DFT results

## Sc3PdGa2 (P4/mmm)
SevenNet-l3i5 (machine-learned potential) results
unit cell volume (Z = 1): 112.7 Å³
volume per atom: 18.79 Å³

## MgZnO2 (R-3m)
r2SCAN meta-GGA results
unit cell volume (hexagonal axes): 228.2 Å³
number of atoms in the cell: 24

## ZrTiFe₂Ir₂Ga₂ (I4̄)
DFT (PBEsol) results
conventional cell volume: 443.6 Å³
number of formula units Z: 4

## GaAl₃N₄ (Pm)
HSE06+D3 results
volume of the unit cell: 83.04 Å³
number of formula units Z: 1

## WCu (Pm3̄m)
DFT (PBEsol) results
cell volume: 27.08 Å³
number of formula units Z: 1

## CdIn2GeAs4 (I-4)
r2SCAN+rVV10 results
unit cell volume (Z = 2): 424.6 Å³

## LiSrCuF₆ (P312)
DFT (PBEsol) results
unit-cell volume: 118.0 Å³
number of formula units Z: 1

## parkerite-type Rh₃Bi₂S₂
r2SCAN+rVV10 results
cell volume (Z = 4): 548.2 Å³
volume per atom: 19.58 Å³

## CaCu₂Sn₂ (I4/mmm)
r2SCAN meta-GGA results
unit-cell volume (Z = 2): 213.6 Å³

## LiAlZr₂O₆ (Pmm2)
SevenNet-l3i5 (machine-learned potential) results
unit-cell volume (10 atoms): 133.3 Å³

## CaAu4P2 (R-3m)
vdW-DF3-opt2 results
volume of the unit cell (hexagonal axes, Z = 3): 393.3 Å³

## CrCo₂Sn (Fm3̄m)
MACE-MPA-0 (machine-learned potential) results
volume of the unit cell: 213.4 Å³
number of atoms in the cell: 16
volume per atom: 13.34 Å³